First-principles data

Q: What does DFT-r2SCAN give for MnRhGe (space group P-62m)?
A: The degree of spin polarisation at the Fermi energy is -29 %.

Q: What does r2SCAN+U give for SrY$_3$Fe$_4$O$_{12}$ (space group Pm)?
A: The degree of spin polarisation at the Fermi energy is -2 %.

Task: estimate the DFT-r2SCAN result for LaScGe$_3$ (space group P6$_3$/mmc).
Answer: degree of spin polarisation at the Fermi energy -18 %